formula & space group & theory & remark & enthalpy of formation [eV per atom] \\
\hline
tetragonal AgSn$_{4}$ & I4/mmm, no. 139 & vdW-DF-cx & - & 0.0 \\
CaMgZnAs2 & P3m1 & DFT-HSE06 & - & -0.9 \\
rhombohedral InRhF$_{6}$ & R-3, no. 148 & r2SCAN+U & - & -2.3 \\
tetragonal NiAg$_{4}$Al$_{5}$ & P4/mmm, no. 123 & DFT-HSE06 & doubtful: it includes the strain energy of another functional's geometry & -0.1 \\
triclinic SrCaYBiO$_{6}$ & P-1, no. 2 & DFT-r2SCAN & - & -2.7 \\
tetragonal LiSc$_{2}$HfTiN$_{5}$ & P4$_{1}$, no. 76 & DFT-HSE06 & - & -1.7 \\
Sc6TaO12 & R-3 & TM & - & -3.4 \\
CuFeBr4 & C2221 & r2SCAN+U+rVV10 & - & -0.5 \\
monoclinic SnIrO$_{4}$ & P2$_{1}$/c, no. 14 & DFT-r2SCAN & - & -1.4 \\
orthorhombic AcRh$_{2}$Si & Cmcm, no. 63 & DFT-r2SCAN & - & -1.0 \\
triclinic PbThMo$_{10}$Re$_{2}$Se$_{4}$S$_{12}$ & P-1, no. 2 & DFT-r2SCAN & - & -0.9 \\
tetragonal Sc$_{4}$Mg$_{5}$ & I4/mmm, no. 139 & DFT-r2SCAN & - & 0.0 \\